DFT results

At the r2SCAN+rVV10 with HSE06 band edges level, Fm-3m Pt(111) on P42/mnm CoF2(101) (remark: this method failed a lab check: a barrier's change between two metals on one substrate) shows an Ec − EF at the interface of 3.16 eV and an EF − Ev at the interface of 1.81 eV.
According to r2SCAN with HSE06 band edges, V₃Sb on germanium(111) (remark: this method failed its lab check) has an Ec − EF at the interface of 0.52 eV and an EF − Ev at the interface of 0.13 eV.